r2SCAN gives CoRh (#123) a bulk modulus B of 225 GPa.